r²SCAN with spin–orbit coupling run on Ba2CaUO6 in P21/c, CB electrons (remark: The undoped crystal's own electrons and holes change the coefficient by 10 μV/K or more up to 10¹⁸ per cm³ at 900 K, and the second set's often at heavier doping and lower temperature too. Those values hang on the gap, and on giving electrons and holes the same relaxation time. r2SCAN usually makes a gap too narrow. HSE06 gives these bands a gap of 3.81 eV; The electrons are so heavy that they may hop rather than move in bands, which the calculation assumes) finished: highest power factor over relaxation time (300 K) = 0.19 ×10¹⁰ W/(m K² s), highest power factor over relaxation time (600 K) = 0.096 ×10¹⁰ W/(m K² s), highest power factor over relaxation time (900 K) = 0.065 ×10¹⁰ W/(m K² s)
r²SCAN+rVV10 run on Sb3Se4 in C2/m, (20-3) surface finished: surface energy = 0.21 J/m2
DFT (r2SCAN) run on CaIr2In5 in Immm finished: computed band gap = 0.00 eV
rev-vdW-DF2 run on In4Ga2Se5S in P3m1, at 8 GPa finished: volume = 23.3 Å³/atom